Calculated properties

r2SCAN+U predicts that MnFe3O5 (Cmcm) (at 600 K) has a percentage ratio of third-order to harmonic forces under classical thermal sampling of 23, a four-phonon percentage of the total scattering rate of heat-carrying phonons of 17 and a coherence contribution to lattice thermal conductivity in percent of 30.
BEEF-vdW predicts that Na3LiCl3Br (P4/mmm) has an aggregate shear-wave velocity V_S of 2.621 km/s and a Θ_D (elastic) of 304.3 K.
Measurements on RbCl (Fm-3m) find a refractive index of 1.49 (rocksalt, single crystal). DFT-HSE06 gives rock-salt RbCl (Fm-3m) (remark: of the electrons alone, at long wavelengths) a refractive index n of 1.48 and a birefringence magnitude of 0.000.
DFT-HSE06 predicts that a S interstitial in BaPt2S3 (P4_12_12) has a charge-state transition level (1+/0) referenced to the VBM of 0.06 eV and a charge-state transition level (1+/0) under the CBM of 2.02 eV.